Simulation summary

FeNi5 (C2/m) by r2SCAN meta-GGA => unit cell volume (Z = 2) 128.6 Å³
LiC (Immm) by r2SCAN meta-GGA => volume of the conventional unit cell 94.67 Å³, number of atoms in the cell 8